Computed values

| Formula | Space group | Case | Functional | γ [mJ/(mol K²)] | experiment |
|---|---|---|---|---|---|
| cubic Nb2TaZr | Fm-3m | - | PBEsol+DMFT | 18.956 | - |
| WMoSi2 | P21/m | - | PBEsol+DMFT | 1.096 | - |
| cubic Zn2NiHf | F-43m | - | PBEsol+DMFT | 4.336 | - |
| rhombohedral V4HfCN4 | R3m | - | PBEsol+DMFT | 24.64 | - |
| PdAu5 | Cmmm | on the lattice of NiAu5 | PBEsol+DMFT | 4.326 | - |
| PdBaAs | - | film with its surfaces parallel to the (11-20) planes, ca. 9 Å thick, outermost palladium exchanged for nickel | PBEsol+DMFT | 12.234 | - |
| ScAlRh2 | Immm | - | PBEsol+DMFT | 1.180 | - |
| Mo2V2C3 | R3m | at 16 GPa | PBEsol+DMFT | 10.703 | - |
| Nb2MoCo | P4/mmm | +3.6% uniaxial strain along [001], other dimensions held | PBEsol+DMFT | 16.244 | - |
| γ-MoC | - | - | PBEsol+DMFT | 1.042 | MoC (phase not stated): Sommerfeld coefficient = 4.4 mJ/(mol K²) (nearly stoichiometric, composition closest to 1:1) |
| tetragonal Ga3NiLa | I4mm | uniaxial strain ε = +0.75% along [001] | PBEsol+DMFT | 5.750 | - |
| Ni2Cu3 | C2/m | - | PBEsol+DMFT | 14.650 | - |
| trigonal Rh2LaO6 | P-31m | ε_biax = +2.4% in the (10-10) plane, all other strains zero | PBEsol+DMFT | 62.739 | - |
| tetragonal Cu2RuIr3 | P4mm | - | PBEsol+DMFT | 10.560 | - |
| Mg2TiAl | P4/mmm | - | PBEsol+DMFT | 7.188 | - |
| tetragonal CuNi2W | P4/mmm | - | PBEsol+DMFT | 6.052 | - |
| tetragonal Cu2NiCo3 | P4mm | +0.5% equibiaxial strain in (001) | PBEsol+DMFT | 67.08 | - |
| tetragonal AlW6Nb | P4/mmm | - | PBEsol+DMFT | 14.984 | - |
| Co2PtSiGe | Amm2 | at 2 GPa | PBEsol+DMFT | 18.250 | - |
| monoclinic Tl2Co3O8 | C2/m | - | PBEsol+DMFT | 43.67 | - |
| GaNb2C MAX phase | - | - | PBEsol+DMFT | 4.692 | - |
| tetragonal ZnPtRhTa | I-4m2 | - | PBEsol+DMFT | 3.180 | - |
| monoclinic NiTa2Si2 | C2/m | (0 0 1)-oriented surface, thickness t = 8.0 Å | PBEsol+DMFT | 6.060 | - |
| HfTiVSe6 | Cm | -3% uniaxial strain along [010] | PBEsol+DMFT | 28.260 | - |
| tetragonal ZnRh2Mo | P4/mmm | - | PBEsol+DMFT | 6.364 | - |
| tetragonal CuAl2Co | P4/mmm | - | PBEsol+DMFT | 9.804 | - |
| tetragonal ordered MgHf0.5Zr0.5RhGa | P-4m2 | - | PBEsol+DMFT | 5.772 | - |
| tetragonal CuCaO2 | P4/mmm | +0.8% equibiaxial strain in (110) | PBEsol+DMFT | 3.912 | - |
| orthorhombic CoFeSi | Pnma | (0 1 0)-oriented surface, thickness t = 3.7 Å | PBEsol+DMFT | 73.86 | - |
| tetragonal Sn2InNi9 | P4/mmm | - | PBEsol+DMFT | 45.53 | - |
| trigonal ordered Ti0.25Zr0.75SSe | P3m1 | at the lattice parameters of TiW3S4Se4 | PBEsol+DMFT | 2.415 | - |
| orthorhombic CoB | Pnma | -3% equibiaxial strain in (010) | PBEsol+DMFT | 0.452 | unstrained CoB (Pnma): Sommerfeld coefficient = 0.66 mJ/(mol K²) |